Computed values

Crystal & Space group & Theory & Result \\
\hline
α-Li2IrO3 & C2/m & DFT-r2SCAN & unit-cell volume 214.4 Å³; number of atoms in the cell 24; volume per atom 8.934 Å³ \\
Zr$_3$Au & #123 & DFT-PBEsol & unit-cell volume (Z = 1) 83.09 Å³ \\